r2SCAN's bands fitted to HSE06's (with spin-orbit coupling) predicts that As2Te3 (space group P21/c) (temperature: 300, bands: hse06, doping: 19) has a HSE06+SOC band gap of the bands used (negative for band overlap) of 1.06 eV. In the lab, CuF2 (P21/c) shows a density of 4.85 g/cm³ and a cohesive energy of 3.55 eV per atom (heats of formation). r2SCAN gives CuF2 (space group P42/mnm) a mass per unit volume of 4.65 g/cm3, an energy relative to the most stable decomposition products of 23 meV atom⁻¹ and a cohesive energy of 3.69 eV/atom.